{"formula": "tetragonal Ca₅Ag₄Ga", "sg": "P4/mmm, no. 123", "xc": "r²SCAN", "CIELAB lightness L*": 82, "colour parameter a*": 3, "colour coordinate b*": 9, "metric chroma C*_ab": 9}
{"formula": "CaCu2BS4", "sg": "I-42m", "xc": "r²SCAN", "CIELAB lightness L*": 45, "colour parameter a*": 3, "colour coordinate b*": -8, "metric chroma C*_ab": 8}
{"formula": "tetragonal La₂Ni₃PdSb₄", "sg": "P4̄m2, no. 115", "xc": "r²SCAN", "CIELAB lightness L*": 75, "colour parameter a*": 0.00, "colour coordinate b*": 5, "metric chroma C*_ab": 5}
{"formula": "orthorhombic Mg₂Pd₃Pt", "sg": "Cmmm, no. 65", "xc": "r²SCAN", "CIELAB lightness L*": 82, "colour parameter a*": -1, "colour coordinate b*": 3, "metric chroma C*_ab": 3}
{"formula": "AlGe", "sg": "Cm", "xc": "r²SCAN", "CIELAB lightness L*": 79, "colour parameter a*": 0.00, "colour coordinate b*": -1, "metric chroma C*_ab": 1}
{"formula": "rhombohedral Y₃Ni₂Rh₇", "sg": "R3̄m, no. 166", "xc": "r²SCAN", "CIELAB lightness L*": 85, "colour parameter a*": 2, "colour coordinate b*": 5, "metric chroma C*_ab": 5}
{"formula": "orthorhombic MgZr₃PdPt₂In₂", "sg": "Amm2, no. 38", "xc": "r²SCAN", "CIELAB lightness L*": 80, "colour parameter a*": 0.00, "colour coordinate b*": 6, "metric chroma C*_ab": 6}
{"formula": "rhombohedral Cu₈AuSe₆", "sg": "R3̄, no. 148", "xc": "r²SCAN", "CIELAB lightness L*": 64, "colour parameter a*": 1, "colour coordinate b*": -6, "metric chroma C*_ab": 6}